* Ta4AlC3 (space group P63/mmc): r²SCAN volume of the unit cell (Z = 2) 204.5 Å³
* Al5 Co4 Ni1 (space group P4/mmm, tetragonal): vdW-DF-C09 volume of the unit cell 115.4 Å³, number of atoms in the cell 10, volume per atom 11.54 Å³
* Li3 Na2 P2 Rb1 (space group R$\bar{3}$m, rhombohedral): PBEsol+D3 volume of the unit cell (hexagonal axes) 532.4 Å³, number of formula units Z 3
* V (space group Im-3m): MS-PBEl volume of the unit cell 26.76 Å³, number of atoms in the cell 2
* LiAlSe2 (space group R3m): PBEsol volume of the unit cell (hexagonal axes) 272.9 Å³, number of atoms in the cell 12
* Rh1 Zr1 (space group Pnma, orthorhombic): r²SCAN volume of the unit cell 144.7 Å³, number of atoms in the cell 8
* C3 Ge3 Hf1 Si5 (space group P3m1, trigonal): PET-OMat-S (machine-learned potential) volume of the unit cell 184.0 Å³, number of formula units Z 1, volume per atom 15.33 Å³
* AlScGaN3 (space group I4mm): PET-MAD-S 1.6 (machine-learned potential) volume of the unit cell 116.7 Å³, number of atoms in the cell 12
* Ba4 Hf1 O12 Sn2 Zr1 (space group I4/mmm, tetragonal): SevenNet-0 (machine-learned potential) volume of the unit cell 596.0 Å³, number of formula units Z 2
* Al3 Gd1 (space group Pm$\bar{3}$m, cubic): r²SCAN volume of the unit cell 77.24 Å³, number of formula units Z 1
* H3 K1 O6 Se2 (space group Pbcn, orthorhombic): r²SCAN+D3 volume of the unit cell (48 atoms) 612.0 Å³, volume per atom 12.75 Å³
* Li3 Na5 Nb8 O24 (space group R3, rhombohedral): r²SCAN volume of the unit cell (hexagonal axes, 120 atoms) 1391 Å³
* Ga2 P1 Sb1 (space group P$\bar{4}$m2, tetragonal): r²SCAN volume of the unit cell (4 atoms) 97.17 Å³
* Ge1 Pt2 Rb2 (space group I4/mmm, tetragonal): optB86b-vdW volume of the unit cell (10 atoms) 273.7 Å³
* Ca1 Li1 N1 Sn1 (space group I4mm, tetragonal): r²SCAN+rVV10 volume of the unit cell 137.8 Å³, number of atoms in the cell 8
* NiSBr (space group Pmmn): r²SCAN+rVV10 volume of the unit cell (6 atoms) 119.4 Å³, volume per atom 19.90 Å³
* beta-Ag$_2$Te (space group P2$_1$/c, monoclinic): r²SCAN+rVV10 volume of the unit cell 286.4 Å³, number of atoms in the cell 12, volume per atom 23.87 Å³
* Al7 Ni1 (space group C2/m, monoclinic): PBEsol volume of the unit cell 240.3 Å³, number of formula units Z 2
* Cu1 Ga1 Se2 (space group P3m1, trigonal): PBE volume of the unit cell 91.93 Å³, number of atoms in the cell 4, volume per atom 22.98 Å³
* Al1 In3 N6 Sc2 (space group Pm, monoclinic): r²SCAN volume of the unit cell 139.0 Å³, number of atoms in the cell 12, volume per atom 11.58 Å³
* N3 Sc2 Y1 (space group P$\bar{3}$m1, trigonal): PBEsol volume of the unit cell (Z = 1) 73.23 Å³, volume per atom 12.20 Å³
* Ba2 Bi1 S6 Sb1 (space group C2/m, monoclinic): vdW-DF-cx volume of the unit cell (20 atoms) 548.4 Å³
* Ga1 Ge2 Ni6 (space group P$\bar{6}$2m, hexagonal): r²SCAN volume of the unit cell (9 atoms) 104.0 Å³, volume per atom 11.56 Å³
* HfNbGa2 (space group Amm2): r²SCAN volume of the unit cell 139.0 Å³, number of formula units Z 2